With r2SCAN meta-GGA, we obtain for the In 3d XPS peak of indium disilicate (In2Si2O7) (C2/m, monoclinic) (reference: indium, in space group 139) a binding energy from the valence band top of 442.78 eV, a binding energy shift of -1.12 eV, an initial state part of the shift of -3.20 eV and a screening part of the shift of 2.08 eV. Calculations on the O 1s XPS peak of rhombohedral yttrium oxyfluoride (R-3m, rhombohedral) (reference: IrO2, in space group 136) with r2SCAN meta-GGA yield a binding energy from the valence band top of 527.36 eV, a binding energy shift of -2.64 eV, an initial state part of the shift of -4.53 eV and a screening part of the shift of 1.89 eV. With HSE06 hybrid DFT, we obtain for the In 3d5/2 core level of In7AlSb8 (F-43m) a binding energy from the valence band top of 441.47 eV. With r2SCAN meta-GGA, we obtain for the In 3d XPS peak of indium(III) selenide (In2Se3) (P-3m1, trigonal) (reference: indium, in space group 139) a binding energy from the valence band top of 443.84 eV, a binding energy shift of -0.06 eV, an initial state part of the shift of -0.76 eV and a screening part of the shift of 0.70 eV.